Simulation summary

r²SCAN gives Sc$_{4}$Mg$_{3}$Ru (#123) a real part of the dielectric constant at a wavelength of 633 nm of -3.4 and an Im(ε) at 633 nm of 15.